Simulation summary

YCu3Sb3 (space group Pmn21)
functional: r2SCAN+rVV10
net magnetic moment: 0.00 μB per formula unit

VPt₂Ga (space group Fm3̄m)
functional: LDA
remark: another spin order may be lower
total magnetic moment per formula unit: 1.54 μB